Calculated properties

monoclinic C2H5N9O (space group P21/c) by r²SCAN+rVV10 → electron mass (along b) 5.2 m_e, electron mass (at 5° from the normal to the bc plane) 13 m_e, electron mass (at 5° from c) 18 m_e
YMn2Al5 (space group I4/mmm) by DFT-r2SCAN → field gradient Vzz (Y) 2.63 ×10²¹ V/m², field gradient's asymmetry (Y) 0.00, field gradient Vzz (Mn) 1.71 ×10²¹ V/m², field gradient's asymmetry (Mn) 0.00, quadrupole coupling size (Mn) 13.6 MHz, highest NQR line (Mn) 4.09 MHz
tetragonal Pb3Se5Sn2 (space group I4/mmm), +1% biaxial strain in the (001) plane by DFT-r2SCAN → strain normal to the (001) plane -0.188 %
tetragonal AuGe2LaMn (space group I-4m2) by DFT-r2SCAN → resistivity times mean free path along worst axis 26.1 ×10⁻¹⁶ Ω m², spin polarisation of current 42 %
tetragonal Cr2SiV (space group P42/mmc) by DFT-r2SCAN → elastic constant (C11) 426 GPa, elastic constant (C12) 44.7 GPa, elastic constant (C13) 58.9 GPa, elastic constant (C33) 364 GPa, elastic constant (C44) 148 GPa, elastic constant (C66) 140 GPa
tetragonal Mg2Si2Y (space group P4/mmm), +0.8% biaxial strain in the (001) plane by mBEEF → volume 20.2 Å³ per atom
cubic CPbY3 (space group Pm-3m) by DFT-r2SCAN → lattice constant a 4.908 Å, density 6.825 g/cm³, mean distance to the nearest neighbour 2.657 Å, shortest distance from Y to its first shell of neighbours 2.454 Å, longest distance from Y to its first shell of neighbours 2.454 Å
La3CrC3 (space group Cmcm) by DFT-r2SCAN → colour CIELAB (L*) 70, colour CIELAB (a*) -1, colour CIELAB (b*) 3, colour CIELAB (C*) 3
tetragonal CaNi4P4Y (space group P4/mmm) by DFT-r2SCAN → unscreened plasma energy of free electrons 4.17 eV, lowest plasmon 18.85 eV, sunlight absorbed by an opaque piece 49 %, daylight through a 10 nm film 34 %, width of hyperbolic range 0.00 eV, mean interband ε2 from 800 to 2500 nm 23
monoclinic CoCsSe3U (space group P21/m) by r²SCAN+rVV10 → calculated band gap 0.00 eV
LaCu2Zn5 (space group Immm) by DFT-r2SCAN → mean Bader charge (La) 1.51 e, mean Bader charge (Cu) -0.55 e, mean Bader charge (Zn) -0.08 e
non-crystalline (Al2O3)0.333(HfO2)0.667 by r²SCAN+rVV10 (remark: a learned potential made the glass; this method failed its lab check; its conductivities tend to be low) → Allen-Feldman thermal conductivity (600 K) 1.12 W/(m K)
monoclinic Br2IIn (space group Cm) by HSE06+D3 → highest zone-centre vibration of the computed cell 193.6 cm⁻¹
La5CoIrAu2 (space group Cmc21) by DFT-r2SCAN → energy of formation -0.57 eV per atom
rhombohedral AsBi3Te6 (space group R3m) by r²SCAN+rVV10 → bulk modulus 30 GPa
monoclinic Ga2O3, defect pair of gallium-site calcium and gallium-site iron (Ca_Ga–Fe_Ga) by DFT-HSE06 (remark: shallow levels aren't counted) → highest stable charge 1 e, lowest stable charge -1 e
MgCu2/diamond(100) interface by r²SCAN with HSE06 band edges (remark: this method failed its lab check) → electron barrier 4.26 eV, hole barrier 1.03 eV
UPd2Sn3 (space group P6/mmm) by MS0 (remark: not the ground state) → density of states within about 0.2 eV of the Fermi level 0.881 states/eV per atom, spin polarisation near the Fermi level 50.63 %, largest spin moment on one atom 2.698 μB
monoclinic C6H6NNaO3S (space group P21/c), vacancy on the carbon sublattice (V_C), site 4e at 0.42 0.5 0.81, in equilibrium with the phases into which the crystal would decompose by r²SCAN+rVV10 with HSE06 band edges (remark: further charges may be stable) → formation energy with Fermi level at valence band top (charge 0) 0.75 eV
triclinic C6Ca3FeMg2O18 (space group P-1) by r²SCAN+U → volume 10.8 Å³ per atom
orthorhombic F6K2Zr (space group Cmcm) by DFT-r2SCAN → mean Bader basin volume (K) 18.2 Å³, mean Bader basin volume (Zr) 9.3 Å³, mean Bader basin volume (F) 14.0 Å³
tetragonal AgAu2Mg2Sc2Zn (space group P-4m2) by DFT-r2SCAN → interband ε2 (0.5 eV) 93, interband ε2 (0.75 eV) 48, interband ε2 (1 eV) 34, interband ε2 (1.25 eV) 18, interband ε2 (1.5 eV) 11, interband ε2 (2 eV) 7.7
orthorhombic I (space group Cmce) by r²SCAN+D3(BJ) → density 5.073 g/cm³, mean distance to the nearest neighbour 2.773 Å, lattice constant a 7.448 Å, lattice constant b 4.567 Å, lattice constant c 9.770 Å, mean distance from the I site to its first shell of neighbours 2.773 Å [experiment: density 4.94 g/cm³, a = 4.78, c = 9.77 Å (on the paper's own axes)]
hexagonal MoN (space group P63/mmc), nitrogen vacancy hopping, path: the easiest by r²SCAN on a learned potential's paths → migration barrier 2.13 eV